With r2SCAN, we obtain for Hf5Ge4 (space group Pnma) a mean phonon frequency (Hf) of 122 cm-1 and a mean phonon frequency (Ge) of 189 cm-1.

Calculations on SrCuGaAl (space group R3m) with r2SCAN yield a states at the Fermi level per eV per atom of its element (Sr 4d) of 0.50, a states at the Fermi level per eV per atom of its element (Cu 3d) of 0.074, a states at the Fermi level per eV per atom of its element (Ga 4s) of 0.030, a states at the Fermi level per eV per atom of its element (Ga 4p) of 0.40 and a states at the Fermi level per eV per atom of its element (Al 3p) of 0.37.

With r2SCAN, we obtain for copper containing dissolved zirconium at 450 kelvin a free energy of segregation to grain boundaries of -1.07 eV, a segregation energy at the deepest site of -1.22 eV and a volume added per dissolved atom of 11.8 Å³.

With HSE06, we obtain for InAlS$_2$ (space group I-42d, tetragonal) a computed band gap of 2.09 eV.